DFT results

[DFT-r2SCAN] hexagonal SnV3Ta2 (P63/mmc, hexagonal): states at the Fermi level per eV per atom of its element (Ta 5d) = 1.03, states at the Fermi level per eV per atom of its element (V 3d) = 1.48, states at the Fermi level per eV per atom of its element (Sn 5s) = 0.049, states at the Fermi level per eV per atom of its element (Sn 5p) = 0.21
[r2SCAN with HSE06 band edges] diamond(110)/V3Sn interface (remark: this method failed its lab check): electron barrier = 4.40 eV, hole barrier = 0.89 eV
[DFT-r2SCAN] Bi2Mg4O9 (P-3c1): gap slope with pressure = 31.8 meV/GPa, computed gap slope with log volume = -4.46 eV, computed least direct gap slope with log volume = -4.40 eV, hydrostatic bulk modulus = 140 GPa
[DFT-r2SCAN] La2MgAl (Imm2): states at the Fermi level = 0.92 per eV per atom